{"compound": "Zn2InSn2", "space_group": "P4/mbm", "method": "DFT (r2SCAN)", "energy above hull [meV/atom]": 170, "cohesive energy [eV/atom]": 2.21, "states at Fermi level [per eV per atom]": 0.36, "unenhanced Sommerfeld coefficient [mJ/(mol K²)]": 4.20, "density [g/cm³]": 7.27, "formation energy with spin-orbit coupling [eV/atom]": 0.169}
{"compound": "ScMgAg", "space_group": "P-62m", "method": "DFT (r2SCAN)", "energy above hull [meV/atom]": 6, "cohesive energy [eV/atom]": 3.05, "states at Fermi level [per eV per atom]": 0.84, "unenhanced Sommerfeld coefficient [mJ/(mol K²)]": 5.91, "density [g/cm³]": 4.73}
{"compound": "BaY2Pt9", "space_group": "R-3m", "method": "DFT (r2SCAN)", "energy above hull [meV/atom]": 37, "cohesive energy [eV/atom]": 6.02, "states at Fermi level [per eV per atom]": 0.69, "unenhanced Sommerfeld coefficient [mJ/(mol K²)]": 19.6, "density [g/cm³]": 15.13, "formation energy with spin-orbit coupling [eV/atom]": -0.878}
{"compound": "Ba4AgAu3", "space_group": "Pmm2", "method": "DFT (r2SCAN)", "energy above hull [meV/atom]": 3, "cohesive energy [eV/atom]": 3.32, "states at Fermi level [per eV per atom]": 0.74, "unenhanced Sommerfeld coefficient [mJ/(mol K²)]": 13.92, "density [g/cm³]": 7.56, "formation energy with spin-orbit coupling [eV/atom]": -0.650}
{"compound": "Mg3Cu2Zn", "space_group": "P4/mmm", "method": "DFT (r2SCAN)", "energy above hull [meV/atom]": 82, "cohesive energy [eV/atom]": 2.47, "states at Fermi level [per eV per atom]": 0.28, "unenhanced Sommerfeld coefficient [mJ/(mol K²)]": 3.90, "density [g/cm³]": 4.63}
{"compound": "La5Y7", "space_group": "C2/m", "method": "DFT (r2SCAN)", "energy above hull [meV/atom]": 13, "cohesive energy [eV/atom]": 4.03, "states at Fermi level [per eV per atom]": 1.08, "unenhanced Sommerfeld coefficient [mJ/(mol K²)]": 30.5, "density [g/cm³]": 5.15}
{"compound": "Sc3Zn2Al3", "space_group": "Cmcm", "method": "DFT (r2SCAN)", "energy above hull [meV/atom]": 47, "cohesive energy [eV/atom]": 3.66, "states at Fermi level [per eV per atom]": 0.52, "unenhanced Sommerfeld coefficient [mJ/(mol K²)]": 9.92, "density [g/cm³]": 3.86}
{"compound": "Tl2RhCl6", "space_group": "R-3", "method": "r2SCAN+rVV10", "energy above hull [meV/atom]": 23, "cohesive energy [eV/atom]": 3.08, "states at Fermi level [per eV per atom]": 0.54, "unenhanced Sommerfeld coefficient [mJ/(mol K²)]": 11.52, "density [g/cm³]": 5.49, "formation energy with spin-orbit coupling [eV/atom]": -0.999}